DFT results

At the SCAN+rVV10 level, PdTaNbS4Se2 [Cm] shows a conventional cell volume of 365.9 Å³, a number of formula units Z of 2 and a volume per atom of 20.33 Å³. At the r²SCAN level, Pd6InAs [P4/mmm] shows a conventional cell volume (Z = 1) of 124.0 Å³. According to r2SCAN+rVV10, Cs2P3 [Fmmm] has a conventional cell volume of 1400 Å³ and a number of atoms in the cell of 40. According to LDA, ZrAgZn [P-62m] has a conventional cell volume of 156.1 Å³ and a number of atoms in the cell of 9. At the HISS level, WTaMoRu5 [Cm] shows a conventional cell volume (16 atoms) of 229.2 Å³ and a volume per atom of 14.32 Å³. According to r²SCAN, SrAu5Zn [I-4m2] has a conventional cell volume of 275.6 Å³ and a number of formula units Z of 2. According to r²SCAN, NbCoPd [Imm2] has a conventional cell volume of 86.34 Å³, a number of atoms in the cell of 6 and a volume per atom of 14.39 Å³. According to PBEsol, ordered Zr0.5Ti0.5Co [Fm-3m] has a conventional cell volume of 225.3 Å³, a number of atoms in the cell of 16 and a volume per atom of 14.08 Å³. According to PET-MAD-S 1.6 (machine-learned potential), ordered In0.5Ga0.5As [R-3m] has a conventional cell volume (hexagonal axes, 12 atoms) of 250.9 Å³ and a volume per atom of 20.91 Å³. According to r²SCAN, ZrPd3Zn2H [P4/mmm] has a conventional cell volume (7 atoms) of 94.01 Å³. According to PET-OMat-S (machine-learned potential), Ca2MoWO8 [P2/c] has a conventional cell volume (24 atoms) of 324.3 Å³. According to r²SCAN, Hf2Co7 [Fmmm] has a conventional cell volume of 462.6 Å³ and a number of formula units Z of 4. At the PBEsol level, W8Cr [I4/mmm] shows a conventional cell volume of 274.5 Å³, a number of formula units Z of 2 and a volume per atom of 15.25 Å³. According to PET-OMAD-S (machine-learned potential), Ca3Cu2Hg2P4 [P-3m1] has a conventional cell volume of 215.7 Å³ and a number of formula units Z of 1. At the r2SCAN+rVV10 level, SrAu2InSn [Imm2] shows a conventional cell volume of 244.9 Å³ and a number of formula units Z of 2. At the r2SCAN-L level, Hf2Pd [I4/mmm] shows a conventional cell volume of 116.2 Å³ and a number of formula units Z of 2. At the r²SCAN level, Y3CuGeS7 [P63] shows a conventional cell volume of 491.3 Å³ and a number of atoms in the cell of 24. According to HSE06, Hf4Fe4Ir2Rh2AlIn3 [Fmm2] has a conventional cell volume of 992.8 Å³ and a number of formula units Z of 4. At the HSE06 level, MgRhZn [Pm] shows a conventional cell volume (Z = 2) of 90.00 Å³. According to SG4, In5P2Bi2Sb [C2] has a conventional cell volume (Z = 2) of 630.4 Å³. According to GFN1-xTB (tight binding), Ag8Al [I4/mmm] has a conventional cell volume of 333.7 Å³, a number of atoms in the cell of 18 and a volume per atom of 18.54 Å³. According to r²SCAN, Chevrel phase LiMo6Se8 [R-3] has a conventional cell volume (hexagonal axes) of 941.4 Å³ and a number of atoms in the cell of 45. At the r²SCAN level, Ni2AuGa [Cmmm] shows a conventional cell volume of 104.5 Å³ and a number of atoms in the cell of 8. At the r²SCAN level, Cu3TaTeSe3 [R3m] shows a conventional cell volume (hexagonal axes) of 568.3 Å³ and a number of formula units Z of 3. According to PET-OMat-S (machine-learned potential), Pd5PtCu2 [I4/mmm] has a conventional cell volume of 232.4 Å³ and a number of atoms in the cell of 16. According to r2SCAN+rVV10, Sr3AsN [Pnma] has a conventional cell volume of 520.6 Å³ and a number of atoms in the cell of 20. According to PBEsol, AlPb [C2/m] has a conventional cell volume (8 atoms) of 191.6 Å³. At the r2SCAN+U level, K4Cu4OCl10 [C2/c] shows a conventional cell volume (Z = 4) of 1894 Å³. At the PET-MAD-S 1.6 (machine-learned potential) level, In4AsSb3 [P3m1] shows a conventional cell volume of 266.0 Å³ and a number of formula units Z of 1. According to PBEsol, MgSn2Br6 [P-31m] has a conventional cell volume of 275.5 Å³ and a number of formula units Z of 1. At the r²SCAN level, TlRhSe2 [R-3m] shows a conventional cell volume (hexagonal axes, 12 atoms) of 274.0 Å³. At the r2SCAN+rVV10 level, Nb4MoNi [P4/mmm] shows a conventional cell volume (Z = 1) of 97.34 Å³.